| formula | space group | functional | result |
|---|---|---|---|
| SbInSe2Te | R3m | PBE+D3(BJ) | cell volume V (hexagonal axes) 412.2 Å³; number of formula units Z 3 |
| Ba₂LaTaO₆ | C2/m | PBEsol | cell volume V (20 atoms) 317.0 Å³ |
| Pb₃STe₂ | P3̄m1 | r²SCAN | cell volume V (6 atoms) 191.4 Å³; volume per atom 31.90 Å³ |
| LiCaCuS₂ | P3m1 | r2SCANh | cell volume V 87.80 Å³; number of formula units Z 1 |
| Ca₂InAlF₈ | P2/m | r²SCAN | cell volume V (12 atoms) 178.4 Å³; volume per atom 14.87 Å³ |
| C4H8ClN | P21/c | r2SCAN+rVV10 | cell volume V (56 atoms) 568.4 Å³ |
| Ag₃(SeO₄)F | P4̄3m | r²SCAN | cell volume V (Z = 1) 132.8 Å³ |
| BaY₅Zn₆ | Cmmm | r²SCAN | cell volume V 578.6 Å³; number of formula units Z 2; volume per atom 24.11 Å³ |